Simulation summary

compound  space group  theory  off-diagonal share of the phonon thermal conductivity at 300 K (Hubbard-corrected r2SCAN) [%]  mean relative phonon linewidth at 300 K (r2SCAN+U) [%]
Ni4Ta2O9  P-3c1, #165  Boltzmann equation in r²SCAN+U  5  2.1